Zn₂AlSbTe₂ [Imm2]; r²SCAN+rVV10; crystallographic density Dx 5.19 g cm⁻³; decomposition energy ΔEd (compound minus competing phases) 17 meV per atom; energy of cohesion 2.90 eV atom⁻¹
W₂Co₂SiP [Cmcm]; DFT-r2SCAN; enthalpy of formation -0.24 eV atom⁻¹
IrCuIn2 [P4/mmm]; DFT-PBEsol; lowest Γ-point phonon frequency excluding acoustic modes (imaginary reported as negative) 93.21 cm-1
NbWAl10 [P312], -0.75% biaxial strain in the (0001) plane; DFT-PBE (remark: doubtful); DOS within ~0.4 eV of EF 0.306 states/eV per atom